Computed values

| compound | symmetry | method | N(EF) [per eV per atom] |
|---|---|---|---|
| PdRhTe4 | P2/m | r2SCAN+rVV10 | 0.33 |